cubic strontium titanium trioxide (#221) / rigid-ion Morse (force field) / volume of the conventional unit cell: 60.36 Å³ / number of atoms in the cell: 5
Al2YSc2N5 (#160) / r2SCAN+D3(BJ) / volume of the conventional unit cell (hexagonal axes, 30 atoms): 319.2 Å³ / volume per atom: 10.64 Å³
NaLiMn2Se4 (Pm) / PBE / volume of the conventional unit cell: 190.9 Å³ / number of formula units Z: 1
MgLaNi2In2 (P-3m1) / PBEsol / volume of the conventional unit cell: 120.1 Å³ / number of formula units Z: 1
Hf5CN4 (#139) / PET-OMAD-S (machine-learned potential) / volume of the conventional unit cell: 230.7 Å³ / number of atoms in the cell: 20
Co27Mn26Ce (#221) / r2SCAN / volume of the conventional unit cell (54 atoms): 635.0 Å³ / volume per atom: 11.76 Å³
BiSnNb (#70) / r2SCAN / volume of the conventional unit cell: 1125 Å³ / number of formula units Z: 16
Al4Ti2W3 (#21) / MACE-MPA-0 (machine-learned potential) / volume of the conventional unit cell: 280.7 Å³ / number of formula units Z: 2
scandium monotelluride (#194) / r2SCAN / volume of the conventional unit cell: 203.2 Å³ / number of atoms in the cell: 8
Cs3SbS2F4 (P3m1) / r2SCAN+rVV10 / volume of the conventional unit cell (20 atoms): 546.6 Å³ / volume per atom: 27.33 Å³
Hg5MgSe4Te2 (#156) / PBEsol+D3 / volume of the conventional unit cell: 347.4 Å³ / number of atoms in the cell: 12
FePt4Mn4 (I4/mmm) / PET-OMat-S (machine-learned potential) / volume of the conventional unit cell (18 atoms): 232.8 Å³
Li16Ni4MoO32P7 (#1) / r2SCAN+U / volume of the conventional unit cell: 648.0 Å³ / number of atoms in the cell: 60 / volume per atom: 10.80 Å³
Rh3NiMn (#62) / r2SCAN / volume of the conventional unit cell: 262.2 Å³ / number of formula units Z: 4
CdBaAsF (#129) / CHGNet 0.3.0 (machine-learned potential) / volume of the conventional unit cell: 197.0 Å³ / number of formula units Z: 2
Ta2S5 (Pmmn) / PBEsol / volume of the conventional unit cell (14 atoms): 354.4 Å³